Task: estimate the DFT-r2SCAN result for CsCu2Sc3Se6 in C2/m.
Answer: valence-band separation Ev1 − Ev2 0.19 eV

Q: What does DFT-r2SCAN give for MgZn2BeO4 in I-42m?
A: The valence-band separation Ev1 − Ev2 is 0.00 eV.

Task: estimate the r2SCAN+rVV10 result for Na2YCl5 in Cmcm.
Answer: valence-band separation Ev1 − Ev2 0.15 eV

Task: estimate the r2SCAN+rVV10 result for Cs2Rb3InBr6 in C2/m.
Answer: valence-band separation Ev1 − Ev2 1.04 eV

Task: estimate the DFT-r2SCAN result for MgZnSi2O6 in C2/c.
Answer: valence-band separation Ev1 − Ev2 0.00 eV

Q: What does r2SCAN+rVV10 give for Sr4AsBr5 in C2/m?
A: The valence-band separation Ev1 − Ev2 is 0.35 eV.

Q: What does DFT-r2SCAN give for γ-CaSO4 in P6_422?
A: The valence-band separation Ev1 − Ev2 is 0.13 eV.

Task: estimate the DFT-r2SCAN result for Sc3O3Se in R-3.
Answer: valence-band separation Ev1 − Ev2 2.40 eV

Task: estimate the DFT-r2SCAN result for PaO(AsO4) in C2/c.
Answer: valence-band separation Ev1 − Ev2 0.34 eV

Q: What does DFT-r2SCAN give for TlLuBeF6 in P2_1/m?
A: The valence-band separation Ev1 − Ev2 is 0.00 eV.

Q: What does DFT-r2SCAN give for cubic Ba2BiTaO6 in Fm-3m?
A: The valence-band separation Ev1 − Ev2 is 1.74 eV.

Q: What does DFT-r2SCAN give for KTl3Zn2F8 in P-3m1?
A: The valence-band separation Ev1 − Ev2 is 0.16 eV.

Q: What does DFT-r2SCAN give for Cs2(HF)(HF2)Cl in Fmm2?
A: The valence-band separation Ev1 − Ev2 is 0.01 eV.

Q: What does r2SCAN+rVV10 give for NaPb2ScCl8 in P2/m?
A: The valence-band separation Ev1 − Ev2 is 0.09 eV.

Task: estimate the DFT-r2SCAN result for La2CdPtO6 in P21/c.
Answer: valence-band separation Ev1 − Ev2 0.00 eV

Q: What does DFT-r2SCAN give for FrSbTeO6 in Imma?
A: The valence-band separation Ev1 − Ev2 is 0.00 eV.

Q: What does DFT-r2SCAN give for elpasolite Cs2NaSmF6?
A: The valence-band separation Ev1 − Ev2 is 0.00 eV.

Task: estimate the DFT-r2SCAN result for RbSF5 in Pnma.
Answer: valence-band separation Ev1 − Ev2 0.00 eV

Q: What does r2SCAN+rVV10 give for C15H14ClN in Cc?
A: The valence-band separation Ev1 − Ev2 is 0.00 eV.

Task: estimate the r2SCAN+rVV10 result for Pb2AuI7 in P-1.
Answer: valence-band separation Ev1 − Ev2 0.07 eV

Q: What does r2SCAN+rVV10 give for C10H10N4O4S2 in P2_1/c?
A: The valence-band separation Ev1 − Ev2 is 0.00 eV.

Q: What does r2SCAN+rVV10 give for Ag2ZnI4 in I-42m?
A: The valence-band separation Ev1 − Ev2 is 0.00 eV.

Task: estimate the DFT-r2SCAN result for Bi3O4Br in Pnna.
Answer: valence-band separation Ev1 − Ev2 0.00 eV

Task: estimate the r2SCAN+rVV10 result for BaAl2Se4 in Cccm.
Answer: valence-band separation Ev1 − Ev2 0.00 eV

Task: estimate the r2SCAN+rVV10 result for C11H7N in P2_1.
Answer: valence-band separation Ev1 − Ev2 0.00 eV

Task: estimate the r2SCAN+rVV10 result for C13H19NO4S in P21.
Answer: valence-band separation Ev1 − Ev2 0.00 eV

Q: What does DFT-r2SCAN give for Ca2SiO4 in C2/c?
A: The valence-band separation Ev1 − Ev2 is 0.14 eV.

Q: What does DFT-r2SCAN give for Zn4InGaO7 in P6_3/mmc?
A: The valence-band separation Ev1 − Ev2 is 0.00 eV.

Q: What does r2SCAN+rVV10 give for CsKCuAs in P2_1/m?
A: The valence-band separation Ev1 − Ev2 is 0.50 eV.

Task: estimate the DFT-r2SCAN result for BaB12H12 in P31c.
Answer: valence-band separation Ev1 − Ev2 0.00 eV

Q: What does DFT-r2SCAN give for K2TlNbO4 in Fmm2?
A: The valence-band separation Ev1 − Ev2 is 0.88 eV.

Task: estimate the r2SCAN+rVV10 result for C15H16AgN3O3S in P-1.
Answer: valence-band separation Ev1 − Ev2 0.01 eV